* Bi₂STeCl₂ in P3m1, +1% strain applied along the [0001] axis: rVV10 (remark: without LO-TO splitting) top zone-centre optical mode 237 cm-1
* NaLiSi₂O₅·2H₂O in C2/c: DFT (r2SCAN) energy offset between the first and second valence bands 0.03 eV
* Th(NO₃)₂(OH)₂·2H₂O in C2/c, holes: r2SCAN+SOC (remark: The holes are so heavy that they may hop rather than move in bands, which the calculation assumes) largest ratio of power factor to scattering time at 300 K 4.3 ×10¹⁰ W/(m K² s), largest ratio of power factor to scattering time at 600 K 4.1 ×10¹⁰ W/(m K² s), largest ratio of power factor to scattering time at 900 K 4.0 ×10¹⁰ W/(m K² s)
* Ag₂CdPuO₆ in R3̄: DFT (r2SCAN) net magnetic moment μ 0.20 μ_B/atom
* Cd4SSe3 in R3m, -2% biaxial strain in the (0001) plane: DFT (r2SCAN) volume per atom 27.3 Å^3/atom
* SrV₃O₉ in C222₁: DFT (r2SCAN) effective mass of holes in the b direction 2.2 m_e, c-axis hole effective mass 6.2 m_e, effective mass of holes in the a direction 18 m_e
* Ba₂TiSe₄ in P2₁/m: r2SCAN+rVV10 mean atoms-in-molecules (AIM) basin volume for Ba 27.9 Å^3, mean atoms-in-molecules (AIM) basin volume for Ti 10.8 Å^3, mean atoms-in-molecules (AIM) basin volume for Se 37.6 Å^3
* Ba3Ag3Al8 in Immm: DFT (r2SCAN) K_0 49 GPa
* Ba₂ZnIn₂ in C2/m: DFT (r2SCAN) Re(ε) at 633 nm 1.8, ε″(633 nm) 16
* K₂NaCeF₈ in I4̄m2: hybrid DFT (HSE06) computed E_g^dir 0.24 eV
* K2NiF4-type dicalcium germanate in I4/mmm, Li_{Ca}, in the growth environment that most promotes this defect: r2SCAN with HSE06 band edges formation energy with the Fermi level at midgap 0.53 eV
* LuVO₃ perovskite: r2SCAN+U net magnetic moment μ 0.40 μ_B/atom